DFT results

Formula; Symmetry; Case; Method; Result
Sr2LaPtO6; P21/c, #14; absolute temperature 300 K; r²SCAN; "median free path (heat carriers) 20 nm; median speed (heat carriers) 2.5 km/s; median lifetime (heat carriers) 7.0 ps"
FeWCl5; C2/c; -; r²SCAN+U+rVV10; "mean Bader charge (Fe) 1.35 e; mean Bader charge (W) 1.80 e; mean Bader charge (Cl) -0.63 e"